Computed values

[r2SCAN] GaLiSi2N4 (space group I-42m): cell volume V = 156.0 Å³, number of atoms in the cell = 16
[PBEsol] Zn2BeSSe2 (space group P3m1): conventional cell volume (6 atoms) = 117.4 Å³
[PBEsol] TaInLiP3 (space group Ama2): cell volume V = 527.5 Å³, number of atoms in the cell = 24
[r²SCAN+rVV10] Cu2BiLiO4 (space group P4/mmm): volume of the conventional unit cell = 90.72 Å³, number of formula units Z = 1
[PBE] Zn4Te3Se (space group P-43m): unit cell volume = 224.1 Å³, number of formula units Z = 1, volume per atom = 28.01 Å³
[vdW-DF3-opt2] NaHgF3 (space group R3c): volume of the conventional unit cell (hexagonal axes) = 448.9 Å³, number of atoms in the cell = 30, volume per atom = 14.96 Å³
[PBEsol] Nb2V2CN3 (space group Pmm2): cell volume V (8 atoms) = 77.48 Å³
[GFN1-xTB (tight binding)] Al3Ga2BAs6 (space group Cm): conventional cell volume (Z = 2) = 501.1 Å³
[r2SCAN] RuLuSr2O6 double perovskite: conventional cell volume (20 atoms) = 266.8 Å³, volume per atom = 13.34 Å³
[PET-OMat-S (machine-learned potential)] TiCr2AlC2 (space group P63/mmc): cell volume (Z = 2) = 131.6 Å³
[HSE06] Mo2CrTaN4 (space group P-3m1): unit cell volume = 76.99 Å³, number of atoms in the cell = 8
[PBE] rock-salt NdSe (space group Fm-3m): unit cell volume = 219.6 Å³, number of formula units Z = 4, volume per atom = 27.45 Å³
[PBE+D3(BJ)] In2SeS (space group P-6m2): volume of the conventional unit cell (8 atoms) = 222.1 Å³, volume per atom = 27.76 Å³
[EAM (force field)] Al3Cu (space group C2/m): cell volume = 124.3 Å³, number of atoms in the cell = 8, volume per atom = 15.53 Å³
[PET-OMAD-S (machine-learned potential)] ZrW2C3 (space group Immm): unit cell volume (Z = 2) = 131.1 Å³
[MS1] K2RbFrBr4 (space group P2/m): unit cell volume (8 atoms) = 340.2 Å³
[PBE] Au2In2SbAs2P (space group Pmm2): cell volume V (8 atoms) = 217.4 Å³
[PBE] CuPt-ordered Ga2PAs: unit cell volume (hexagonal axes) = 266.9 Å³, number of formula units Z = 3
[PBEsol] SnIr (space group Cmcm): unit cell volume (Z = 4) = 153.6 Å³
[PBEsol] HgPbSSe (space group P4/mmm): unit cell volume (Z = 1) = 97.21 Å³
[r²SCAN+rVV10] CaKP (space group Pnma): volume of the unit cell (Z = 4) = 336.2 Å³, volume per atom = 28.02 Å³
[PBE] TbCoH3 (space group Pm-3m): cell volume V (Z = 1) = 43.40 Å³
[MACE-MPA-0 (machine-learned potential)] BaVO2S (space group Pmm2) (remark: doubtful: it relaxed to a cell whose proportions differ from the given one's by over 8%): volume of the unit cell = 92.08 Å³, number of formula units Z = 1
[BEEF-vdW] Li3SbSe3S (space group Cm): cell volume (16 atoms) = 397.9 Å³
[WC] Pt3Ca2O8 (space group R-3m): unit-cell volume (hexagonal axes) = 513.8 Å³, number of formula units Z = 3
[BEEF-vdW] CuGeNS (space group P6_3mc): volume of the unit cell = 173.7 Å³, number of atoms in the cell = 8
[PET-OMat-S (machine-learned potential)] Sn4S2SeTe (space group C2/m): conventional cell volume = 440.2 Å³, number of formula units Z = 2
[r²SCAN+rVV10] SnTa4Te4 (space group P4/mcc): volume of the unit cell = 557.5 Å³, number of atoms in the cell = 18
[LDA] Co2LaBGe (space group I4mm): conventional cell volume (Z = 2) = 144.6 Å³
[r²SCAN+rVV10] Cs2PdBr2Cl2 (space group Cmmm): cell volume V = 529.9 Å³, number of atoms in the cell = 14
[MACE-MPA-0 (machine-learned potential)] ZnHg2CdTe4 (space group I-4): unit cell volume (16 atoms) = 560.0 Å³
[r2SCAN] ZnHgBeSe3 (space group Imm2): unit cell volume (Z = 2) = 273.0 Å³